Q: What does r2SCAN+U give for monoclinic MnWMoO<sub>6</sub> [#7]?
A: The avg. Bader vol. (Mn) is 9.5 Å³, the avg. Bader vol. (W) is 8.6 Å³, the avg. Bader vol. (Mo) is 10.6 Å³ and the avg. Bader vol. (O) is 12.6 Å³.

Q: What does DFT-r2SCAN give for Rb3TiF8 [Cmcm]?
A: The avg. Bader vol. (Rb) is 26.7 Å³, the avg. Bader vol. (Ti) is 6.5 Å³ and the avg. Bader vol. (F) is 16.9 Å³.

Q: What does r2SCAN+rVV10 give for monoclinic Sr<sub>3</sub>Zn<sub>2</sub>As<sub>4</sub> [#12]?
A: The avg. Bader vol. (Sr) is 19.2 Å³, the avg. Bader vol. (Zn) is 15.9 Å³ and the avg. Bader vol. (As) is 32.9 Å³.

Q: What does r2SCAN+rVV10 give for monoclinic C<sub>8</sub>H<sub>11</sub>N<sub>3</sub>O<sub>4</sub> [#4]?
A: The avg. Bader vol. (C) is 8.2 Å³, the avg. Bader vol. (H) is 3.9 Å³, the avg. Bader vol. (O) is 16.4 Å³ and the avg. Bader vol. (N) is 15.2 Å³.

Task: estimate the DFT-r2SCAN result for rhombohedral Ag<sub>3</sub>AsSe<sub>3</sub> [#161].
Answer: avg. Bader vol. (Ag) 21.9 Å³, avg. Bader vol. (As) 22.8 Å³ and avg. Bader vol. (Se) 26.4 Å³

Q: What does DFT-r2SCAN give for cubic MgNbRh<sub>2</sub> [#225]?
A: The avg. Bader vol. (Mg) is 5.0 Å³, the avg. Bader vol. (Nb) is 13.7 Å³ and the avg. Bader vol. (Rh) is 21.3 Å³.

Task: estimate the DFT-r2SCAN result for monoclinic Ca<sub>2</sub>IrSn<sub>2</sub> [#12].
Answer: avg. Bader vol. (Ca) 14.9 Å³, avg. Bader vol. (Ir) 31.1 Å³ and avg. Bader vol. (Sn) 33.1 Å³

Task: estimate the DFT-r2SCAN result for monoclinic Sc<sub>6</sub>As<sub>3</sub>TeS<sub>2</sub> [#12].
Answer: avg. Bader vol. (Sc) 11.2 Å³, avg. Bader vol. (As) 29.8 Å³, avg. Bader vol. (Te) 34.0 Å³ and avg. Bader vol. (S) 27.2 Å³

Q: What does DFT-r2SCAN give for rhombohedral ordered ScMg<sub>1.5</sub>Zn<sub>1.5</sub> [#160]?
A: The avg. Bader vol. (Sc) is 13.5 Å³, the avg. Bader vol. (Mg) is 8.3 Å³ and the avg. Bader vol. (Zn) is 32.2 Å³.

Task: estimate the r2SCAN+rVV10 result for trigonal NiNF [#164].
Answer: avg. Bader vol. (Ni) 8.4 Å³, avg. Bader vol. (N) 8.7 Å³ and avg. Bader vol. (F) 12.2 Å³

Q: What does r2SCAN+U give for triclinic ScU<sub>3</sub>O<sub>10</sub> [#2]?
A: The avg. Bader vol. (Sc) is 8.5 Å³, the avg. Bader vol. (U) is 15.0 Å³ and the avg. Bader vol. (O) is 15.6 Å³.

Task: estimate the DFT-r2SCAN result for orthorhombic ScNi<sub>5</sub>Si<sub>2</sub> [#71].
Answer: avg. Bader vol. (Sc) 10.9 Å³, avg. Bader vol. (Ni) 12.9 Å³ and avg. Bader vol. (Si) 12.2 Å³